Simulation summary

Crystal; Symmetry; Theory; Bulk modulus [GPa]
hexagonal GaPdHf; P-62m, #189; GGA-PBEsol; 159